## Cs2Sb4O11 in C2/m, no. 12
r²SCAN results
lattice thermal conductivity in its best direction at 300 K by the Boltzmann equation in r2SCAN: 2.91 W/(m K)

## Y2Ir2In3 in C2/m
r²SCAN results
colour CIELAB (L*): 72
colour CIELAB (a*): 2
colour CIELAB (b*): -2
colour CIELAB (C*): 3